DFT results

DFT-r2SCAN predicts that Pd₂LuGe [Pnma] has a magnitude of the Pd quadrupole coupling constant of 76.3 MHz, a highest nuclear quadrupole resonance frequency of palladium of 21.5 MHz, a principal component of the electric field gradient at the germanium site of 5.21 ×10²¹ V/m², a Ge quadrupolar asymmetry parameter ηQ of 0.45, a magnitude of the Ge quadrupole coupling constant of 24.7 MHz and a highest nuclear quadrupole resonance frequency of germanium of 4.04 MHz.

r2SCAN+rVV10 gives BaH₂Cl₄ [Fddd] a magnitude of the H quadrupole coupling constant of 0.043 MHz, a highest nuclear quadrupole resonance frequency of hydrogen of 0.033 MHz, a principal component of the electric field gradient at the chlorine site of 13.6 ×10²¹ V/m², a Cl quadrupolar asymmetry parameter ηQ of 0.33, a magnitude of the Cl quadrupole coupling constant of 26.8 MHz and a highest nuclear quadrupole resonance frequency of chlorine of 13.7 MHz.

DFT-r2SCAN gives NaIr2Ga2 [P4/mbm] a magnitude of the Ga quadrupole coupling constant of 23.0 MHz and a highest nuclear quadrupole resonance frequency of gallium of 11.6 MHz.

DFT-r2SCAN predicts that CuLiCs₂H₄ [Fddd] has a magnitude of the Li quadrupole coupling constant of 0.253 MHz, a highest nuclear quadrupole resonance frequency of lithium of 0.127 MHz, a principal component of the electric field gradient at the copper site of -1.46 ×10²¹ V/m², a Cu quadrupolar asymmetry parameter ηQ of 0.37, a magnitude of the Cu quadrupole coupling constant of 7.78 MHz and a highest nuclear quadrupole resonance frequency of copper of 3.98 MHz.

DFT-r2SCAN gives LaRu2B2 [I4/mmm] a magnitude of the Ru quadrupole coupling constant of 175 MHz, a highest nuclear quadrupole resonance frequency of ruthenium of 52.5 MHz, a principal component of the electric field gradient at the boron site of 1.56 ×10²¹ V/m², a B quadrupolar asymmetry parameter ηQ of 0.00, a magnitude of the B quadrupole coupling constant of 1.53 MHz and a highest nuclear quadrupole resonance frequency of boron of 0.766 MHz.

DFT-r2SCAN predicts that lithium scandium double tungstate [C2/c] has a magnitude of the Sc quadrupole coupling constant of 10.5 MHz, a highest nuclear quadrupole resonance frequency of scandium of 2.18 MHz, a principal component of the electric field gradient at the tungsten site of 21.7 ×10²¹ V/m² and a W quadrupolar asymmetry parameter ηQ of 0.54.

r2SCAN+rVV10 predicts that MgMnSe2 [Pna21] has a magnitude of the Mn quadrupole coupling constant of 0.534 MHz and a highest nuclear quadrupole resonance frequency of manganese of 0.158 MHz.

DFT-r2SCAN gives ZnIr₂Ge [P4/mmm] a magnitude of the Ge quadrupole coupling constant of 3.24 MHz and a highest nuclear quadrupole resonance frequency of germanium of 0.539 MHz.

DFT-r2SCAN gives ZnZrGe₂ [P4/nmm] a magnitude of the Zn quadrupole coupling constant of 0.769 MHz and a highest nuclear quadrupole resonance frequency of zinc of 0.231 MHz.

DFT-r2SCAN predicts that ScBi₂SrO₆ [R3] has a magnitude of the Sc quadrupole coupling constant of 8.69 MHz and a highest nuclear quadrupole resonance frequency of scandium of 1.86 MHz.

DFT-r2SCAN predicts that GaPd₂Ba₂ [Immm] has a magnitude of the Pd quadrupole coupling constant of 122 MHz, a highest nuclear quadrupole resonance frequency of palladium of 33.1 MHz, a principal component of the electric field gradient at the gallium site of 4.19 ×10²¹ V/m², a Ga quadrupolar asymmetry parameter ηQ of 0.40, a magnitude of the Ga quadrupole coupling constant of 17.3 MHz and a highest nuclear quadrupole resonance frequency of gallium of 8.89 MHz.

DFT-r2SCAN predicts that ZnMnGa4S8 [C2] has a magnitude of the Mn quadrupole coupling constant of 9.92 MHz and a highest nuclear quadrupole resonance frequency of manganese of 2.94 MHz.

DFT-r2SCAN predicts that Pt₆ZrSc [P4/mmm] has a magnitude of the Zr quadrupole coupling constant of 1.34 MHz and a highest nuclear quadrupole resonance frequency of zirconium of 0.401 MHz.

DFT-r2SCAN gives Sc3Ir2In3 [P-62m] a magnitude of the In quadrupole coupling constant of 185 MHz and a highest nuclear quadrupole resonance frequency of indium of 29.2 MHz.

DFT-r2SCAN predicts that TaCrIr2 [I4/mmm] has a magnitude of the Cr quadrupole coupling constant of 5.71 MHz and a highest nuclear quadrupole resonance frequency of chromium of 2.99 MHz.

r2SCAN+rVV10 gives CeHICl [P-3m1] a magnitude of the I quadrupole coupling constant of 108 MHz, a highest nuclear quadrupole resonance frequency of iodine of 32.3 MHz, a principal component of the electric field gradient at the chlorine site of -0.27 ×10²¹ V/m², a Cl quadrupolar asymmetry parameter ηQ of 0.00, a magnitude of the Cl quadrupole coupling constant of 0.534 MHz and a highest nuclear quadrupole resonance frequency of chlorine of 0.267 MHz.

r2SCAN+rVV10 gives Rb6I2BrCl3 [C2/m] a magnitude of the Br quadrupole coupling constant of 16.2 MHz and a highest nuclear quadrupole resonance frequency of bromine of 8.52 MHz.

r2SCAN+rVV10 predicts that EuBaI₄ [C2/c] has a magnitude of the Eu quadrupole coupling constant of 104 MHz and a highest nuclear quadrupole resonance frequency of europium of 30.6 MHz.

DFT-r2SCAN gives GaVNbC [P-6m2] a magnitude of the V quadrupole coupling constant of 0.879 MHz, a highest nuclear quadrupole resonance frequency of vanadium of 0.188 MHz, a principal component of the electric field gradient at the carbon site of 0.17 ×10²¹ V/m² and a C quadrupolar asymmetry parameter ηQ of 0.10.

DFT-r2SCAN gives ScCoNiB2 [I-4m2] a magnitude of the Co quadrupole coupling constant of 12.5 MHz, a highest nuclear quadrupole resonance frequency of cobalt of 2.68 MHz, a principal component of the electric field gradient at the nickel site of 0.66 ×10²¹ V/m², a Ni quadrupolar asymmetry parameter ηQ of 0.00, a magnitude of the Ni quadrupole coupling constant of 2.59 MHz and a highest nuclear quadrupole resonance frequency of nickel of 1.29 MHz.

DFT-r2SCAN gives VScP [P4/nmm] a magnitude of the V quadrupole coupling constant of 1.95 MHz, a highest nuclear quadrupole resonance frequency of vanadium of 0.418 MHz, a principal component of the electric field gradient at the phosphorus site of 0.16 ×10²¹ V/m² and a P quadrupolar asymmetry parameter ηQ of 0.00.

DFT-r2SCAN gives Nb2Co2Ir [P4/mbm] a magnitude of the Co quadrupole coupling constant of 32.4 MHz and a highest nuclear quadrupole resonance frequency of cobalt of 6.94 MHz.

r2SCAN+rVV10 predicts that CuRuSb₆ [C2/m] has a magnitude of the Cu quadrupole coupling constant of 4.08 MHz and a highest nuclear quadrupole resonance frequency of copper of 2.33 MHz.

DFT-r2SCAN gives Ba2TcF8 [C2/m] a magnitude of the Tc quadrupole coupling constant of 21.4 MHz and a highest nuclear quadrupole resonance frequency of technetium of 3.55 MHz.

DFT-r2SCAN predicts that AgPd₂Ba₃ [R-3c] has a magnitude of the Pd quadrupole coupling constant of 228 MHz, a highest nuclear quadrupole resonance frequency of palladium of 68.5 MHz, a principal component of the electric field gradient at the silver site of -18.2 ×10²¹ V/m² and an Ag quadrupolar asymmetry parameter ηQ of 0.00.

DFT-r2SCAN predicts that Sc12Co6Ga [Im-3] has a magnitude of the Co quadrupole coupling constant of 54.9 MHz, a highest nuclear quadrupole resonance frequency of cobalt of 11.1 MHz and a principal component of the electric field gradient at the gallium site of 0.00 ×10²¹ V/m².

DFT-r2SCAN gives RbKAgH3 [P21/m] a magnitude of the K quadrupole coupling constant of 1.18 MHz, a highest nuclear quadrupole resonance frequency of potassium of 0.599 MHz, a principal component of the electric field gradient at the silver site of -35.1 ×10²¹ V/m² and an Ag quadrupolar asymmetry parameter ηQ of 0.03.

DFT-r2SCAN gives VNbCu₆Se₈ [P-42m] a magnitude of the V quadrupole coupling constant of 0.235 MHz and a highest nuclear quadrupole resonance frequency of vanadium of 0.050 MHz.

DFT-r2SCAN predicts that Zn₆PdBa [P4/mmm] has a magnitude of the Pd quadrupole coupling constant of 31.1 MHz and a highest nuclear quadrupole resonance frequency of palladium of 9.33 MHz.

DFT-r2SCAN gives ZnMg₂As₂ [Ibam] a magnitude of the Zn quadrupole coupling constant of 3.96 MHz, a highest nuclear quadrupole resonance frequency of zinc of 1.12 MHz, a principal component of the electric field gradient at the arsenic site of 8.77 ×10²¹ V/m², an As quadrupolar asymmetry parameter ηQ of 0.75, a magnitude of the As quadrupole coupling constant of 66.0 MHz and a highest nuclear quadrupole resonance frequency of arsenic of 35.9 MHz.

DFT-r2SCAN predicts that V₂NiS₄ [C2/m] has a magnitude of the V quadrupole coupling constant of 1.86 MHz and a highest nuclear quadrupole resonance frequency of vanadium of 0.360 MHz.

DFT-r2SCAN gives PtPdNiMn [Pmmm] a magnitude of the Ni quadrupole coupling constant of 9.73 MHz, a highest nuclear quadrupole resonance frequency of nickel of 5.50 MHz, a principal component of the electric field gradient at the palladium site of 2.80 ×10²¹ V/m², a magnitude of the Pd quadrupole coupling constant of 44.7 MHz and a highest nuclear quadrupole resonance frequency of palladium of 13.2 MHz.